[DFT-PBEsol] Nb3Be2Ge2 (Immm): calculated electronic band gap = 0.00 eV